First-principles data

When monazite-type LaVO$_4$ is calculated with HSE06, the high-frequency relative permittivity is 3.97, the refr. index is 1.99, the Δn is 0.130, the reflectivity below the band gap is 0.110 and the electronic dipole polarizability is 9.92 Å³ per formula unit.
When ordered Fr$_2$KI$_{0.5}$Cl$_{2.5}$ (P-3m1) (at a pressure of 2 GPa) is calculated with HSE06, the electron band mass is 0.40 m₀.
When RbPbBr$_3$ (Pnma) is calculated with r2SCAN+rVV10, the electron band mass is 0.64 m₀.
When Bi$_2$PtIrO$_8$ (P2/m) is calculated with r2SCAN, the net magnetic moment μ is 0.00 μB/atom.
When Hf2PdAl3 (R-3m) is calculated with SCAN, the E$_f$ is -0.71 eV atom⁻¹.
We ran strained cells' stresses (r2SCAN+rVV10) on CdInSbTe (Pca21) (temperature: 600, bands: hse06, carriers: holes, doping: 19) and found that its longitudinal elastic constant supplied to AMSET is 66 GPa.
When Sr$_2$Pt$_3$ (Immm) is calculated with r2SCAN, the rigidity modulus is 37.1 GPa, the Young's modulus E is 98.3 GPa, the Poisson coefficient is 0.32, the theoretical density is 11 g/cc, the bulk modulus B is 89.4 GPa and the elastic anisotropy (universal index) is 1.5.
We ran GAM on Fe$_3$CoS$_4$ (I-42m) (remark: doubtful: it includes the strain energy of another functional's geometry) and found that its E$_f$ is -0.05 eV atom⁻¹.
We ran r2SCAN on SrAg$_2$GeSe$_2$S$_2$ (C2) and found that its computed band gap is 0.60 eV.
We ran r2SCAN on Cl as an interstitial at the interface of NiSi2(111) on Si(111), type A (1.95×10¹⁴ per cm²) (remark: another sort of site lies lower; an idealized interface; this method failed its lab check) and found that its change in the conduction-band Schottky barrier with dopant segregation (doped − undoped) is 0.01 eV.
When TiNiRhAu (Pmmm) is calculated with r2SCAN, the σ$_{abs}$/V for a small spherical nanoparticle in water at λ = 400–700 nm is 7.0 μm²/μm³ and the σ$_{abs}$/V for a small spherical nanoparticle in water at λ = 700–1350 nm is 1.8 μm²/μm³.
When Ag$_3$ZnO$_2$ (P2$_1$/m) is calculated with r2SCAN, the mean atomic volume is 14.7 A^3/atom.
We ran HSE06 on Nb$_4$AlC$_3$ MAX phase and found that its single-crystal elastic constant C33 is 374 GPa, its single-crystal elastic constant C44 is 179 GPa and its single-crystal elastic constant C66 is 168 GPa.
We ran r2SCAN+SOC on BaAs$_2$O$_6$ (P-31m) and found that its spin splitting of the valence band is 0.00 meV, its linear-in-k valence-band spin-splitting parameter is 0.00 eV Å, its conduction-band spin splitting is 0.00 meV and its coefficient α of the linear-in-k spin splitting in the conduction band is 0.00 eV Å.
When a (111)-oriented KTaN$_2$ surface (I-42d) is calculated with r2SCAN (remark: may be polar), the surface energy is 1.65 J m-2.
We ran r2SCAN on Pd$_2$P$_2$O$_7$ (C2/m) and found that its compression modulus is 78 GPa.